Simulation summary

| Compound | Space group | Theory | Remark | Wavenumber of the most intense Raman band calculated with HSE06 [cm⁻¹] |
|---|---|---|---|---|
| orthorhombic RbCdScTe3 | No. 63 | hybrid DFT (HSE06) | with a line 73% as strong at 75 cm⁻¹ | 133 |